DFT results

tetragonal KTlF4 [No. 123] by DFT-r2SCAN → cell volume V (Z = 1) 90.36 Å³
Ga2Al2B3Sb7 [I-4m2] by PET-OMAD-S (machine-learned potential) → unit-cell volume 663.3 Å³, number of formula units Z 2